* cubic Mg3HgS4 [P-43m], antisite S on the Hg sublattice: r2SCAN with HSE06 band edges transition level above valence band (-1/-2) 2.31 eV, transition level below conduction band (-1/-2) 0.66 eV
* Sr2ZnBiN [P21/m]: r2SCAN+rVV10 energy of formation -0.85 eV per atom
* orthorhombic PtZnAl2 [Cmcm]: r2SCAN shear modulus 47.5 GPa, Young's modulus 124 GPa, Poisson ratio 0.30, density 8.37 g/cm³, hydrostatic bulk modulus 81.3 GPa, universal anisotropy index 5.0
* β-Ga1.75In0.25O3/β-Ga2O3 heterojunction (substrate: β-Al0.5In0.25Ga1.25O3(−201)): a dielectric-dependent hybrid + SOC (remark: this method failed a lab check: barrier for holes) hole barrier from the first layer into the second 0.105 eV
* monoclinic Au2HgSiS2Se2 [C2]: r2SCAN mean electron mass 0.55 electron masses
* tetragonal NiAlCrO4 [P4_1], at 300 K: r2SCAN+U frequency below which heat is carried in 100 nm grains (50%) 113 cm-1, frequency below which heat is carried in 100 nm grains (90%) 305 cm-1
* hexagonal TiHf2B6 [P6/mmm]: PET-OMAD-S (machine-learned potential) volume 9.3 Å³ per atom
* lead bromapatite (Pb5(PO4)3Br): HSE06 calculated band gap 4.43 eV
* Ga0.5625In0.4375As/InP0.9375As0.0625 heterojunction (substrate: In0.9375Ga0.0625P(110)): HSE06 + SOC electron barrier from the first layer into the second 0.287 eV, hole barrier from the first layer into the second 0.372 eV, calculated first layer's gap 0.670 eV, calculated second layer's gap 1.330 eV
* trigonal HgU2I6 [P-31m]: r2SCAN+rVV10 electron mass (in the ab plane) 3.9 m_e, electron mass (along c) 7.6 m_e
* orthorhombic SrCu2Al3 [Cmcm]: HISS density of states within about 0.4 eV of the Fermi level 0.163 states/eV per atom
* Mg dissolved in Ni at 600 K: r2SCAN free energy of segregation to grain boundaries -0.566 eV, segregation energy at the deepest site -0.675 eV, volume added per dissolved atom 4.361 Å³